First-principles data

[MACE-MPA-0 (machine-learned potential)] Al6N2P3As (P3m1, trigonal): bulk modulus = 101 GPa
[r2SCAN meta-GGA] Fe3VSe4 (P-4, tetragonal): bulk modulus = 35 GPa
[r2SCAN+U] BaCaVO(PO4)2 (P2_1/c, monoclinic): bulk modulus = 86 GPa
[r2SCAN meta-GGA] La5Sn3Cl (P6_3/mcm, hexagonal): bulk modulus = 56 GPa
[r2SCAN meta-GGA] RhIr2Cu (C2/m, monoclinic): bulk modulus = 294 GPa
[r2SCAN meta-GGA] Sc6Ni16Si7 (Fm-3m): bulk modulus = 176 GPa
[r2SCAN meta-GGA] CaRu2AsP (I4mm, tetragonal): bulk modulus = 104 GPa
[DFT (PBEsol)] chalcopyrite CdSiAs2: bulk modulus = 67 GPa
[r2SCAN meta-GGA] LaAl2C2 (P-3m1): bulk modulus = 142 GPa
[r2SCAN meta-GGA] TaIr (P4/mmm, tetragonal): bulk modulus = 296 GPa
[r2SCAN meta-GGA] Y2MgAl (Fm-3m, cubic): bulk modulus = 57 GPa
[r2SCAN meta-GGA] Sr3Si2B6O16 (P-1, triclinic): bulk modulus = 95 GPa